Simulation summary

BaGaN (#129) | DFT (r2SCAN) | unit cell volume: 132.0 Å³ | number of atoms in the cell: 6
BeCu3O4 (P-43m) | HSE03+SOC | unit cell volume: 79.31 Å³ | number of atoms in the cell: 8
wolframite NiWO$_4$ | B3LYP | unit cell volume (Z = 2): 131.9 Å³
Rb3Sb2Br9 (P-3m1) | DFT (PBEsol) | unit cell volume (14 atoms): 501.2 Å³
γ-Mg$_2$GeO$_4$ | SCAN0 | unit cell volume: 547.1 Å³ | number of atoms in the cell: 56 | volume per atom: 9.770 Å³
WC-type TaN | PET-OMAD-S (machine-learned potential) | unit cell volume: 21.26 Å³ | number of formula units Z: 1 | volume per atom: 10.63 Å³
tetragonal AlTiBi2O6 (I4/m, #87) | DFT (PBEsol) | unit cell volume (Z = 2): 232.0 Å³ | volume per atom: 11.60 Å³
GaAlAsSb (#6) | WC | unit cell volume: 210.4 Å³ | number of atoms in the cell: 8
VPd$_6$Ag$_5$ (#65) | DFT (r2SCAN) | unit cell volume (Z = 2): 378.7 Å³
AuAgBr5 (C2/m) | SevenNet-0 (machine-learned potential) (remark: doubtful: the cells may differ in a second way, such as a distortion that only some of them made, so their differences needn't come from the stated change) | unit cell volume: 499.3 Å³ | number of formula units Z: 2 | volume per atom: 35.67 Å³
YHCl (#166) | r2SCAN+rVV10 | unit cell volume (hexagonal axes, 18 atoms): 331.9 Å³
Ti$_3$Co$_2$Ni$_3$ (#189) | DFT (PBEsol) | unit cell volume (Z = 1): 98.86 Å³ | volume per atom: 12.36 Å³
CrRhSn$_2$ (#4) | DFT (r2SCAN) | unit cell volume: 145.0 Å³ | number of formula units Z: 2
Ti$_3$InAl$_2$ (#123) | PET-OMat-S (machine-learned potential) | unit cell volume: 103.3 Å³ | number of formula units Z: 1 | volume per atom: 17.22 Å³
Hf$_2$Se$_3$S$_3$ (#6) | r2SCAN+D4 | unit cell volume: 181.6 Å³ | number of formula units Z: 1 | volume per atom: 22.70 Å³
BaGaSb (#156) | hybrid DFT (HSE06) | unit cell volume: 97.02 Å³ | number of atoms in the cell: 3
Sr$_5$(BO$_3$)$_3$Cl (#20) | PBE0 | unit cell volume (72 atoms): 1059 Å³
La2TiScO6 (P4/mmm) | DFT (PBEsol) | unit cell volume: 124.8 Å³ | number of formula units Z: 1 | volume per atom: 12.48 Å³
ZnTiN2 (P3m1) | r2SCAN+D3(BJ)-ATM | unit cell volume (4 atoms): 42.01 Å³
Nb$_3$IrCo$_4$B$_2$ (#127) | DFT (PBE) | unit cell volume: 243.4 Å³ | number of atoms in the cell: 20
Sc$_2$Ni$_2$Zn (#71) | DFT (PBEsol) | unit cell volume: 153.5 Å³ | number of formula units Z: 2 | volume per atom: 15.35 Å³
Fe$_5$Pt$_4$Ni (#47) | DFT (PBEsol) | unit cell volume (Z = 1): 129.3 Å³
BaCaSi (#129) | r2SCAN+rVV10 | unit cell volume (6 atoms): 199.8 Å³
Y$_2$NiZnSi$_2$ (#187) | DFT (r2SCAN) | unit cell volume (Z = 1): 113.2 Å³
InAl$_3$SbAs$_3$ (#156) | DFT (r2SCAN) | unit cell volume: 206.7 Å³ | number of formula units Z: 1 | volume per atom: 25.84 Å³
KIn$_2$CAs (#99) | DFT (PBE) | unit cell volume (5 atoms): 135.9 Å³ | volume per atom: 27.19 Å³
Mg$_2$Pd$_8$Te (#71) | DFT (r2SCAN) | unit cell volume: 361.0 Å³ | number of formula units Z: 2
Li$_3$Tl$_2$F$_7$ (#160) | DFT (r2SCAN) | unit cell volume (hexagonal axes): 491.4 Å³ | number of formula units Z: 3 | volume per atom: 13.65 Å³
Ta$_2$VMn$_3$ (#194) | SevenNet-0 (machine-learned potential) | unit cell volume: 165.1 Å³ | number of formula units Z: 2
Pt4NiAlCo4 (Cmmm) | DFT (PBEsol) | unit cell volume: 253.6 Å³ | number of formula units Z: 2
GeSi$_3$O$_8$ (#160) | DFT (PBEsol) | unit cell volume (hexagonal axes): 656.4 Å³ | number of atoms in the cell: 36
Y$_2$CuAgO$_4$ (#187) | DFT (LDA) | unit cell volume (8 atoms): 122.1 Å³